Calculated properties

At the SevenNet-l3i5+D3(BJ) (machine-learned potential) level, α-KrF2 shows an average volume per atom of 20.0 Å3/atom. According to DFT-PBEsol, La2PtGe2 (I41md) has an average volume per atom of 23.9 Å3/atom. According to DFT-PBEsol, Hf4CN3 (Amm2) has an average volume per atom of 12.0 Å3/atom. According to DFT-r2SCAN, PdGeO4 (P21/c) has an average volume per atom of 10.0 Å3/atom.